{"formula": "AlF3(01-12)/CaNb2O6(010) interface", "xc": "r²SCAN+rVV10", "work of separation [J/m²]": 1.05, "shortest distance across [Å]": 1.79, "interface dipole [eV]": 2.57}
{"formula": "monoclinic SrP2O6", "sg": "P2_1/c", "xc": "r²SCAN", "electron Frohlich coupling": 3.19, "electron polaron binding [meV]": 169, "electron polaron mass [m_e]": 1.0, "hole Frohlich coupling": 13.3, "mean longitudinal polar phonon [meV]": 51}